First-principles data

Calculations on SrCa2NAs [P4/mmm] with WC yield a unit cell volume (Z = 1) of 113.1 Å³.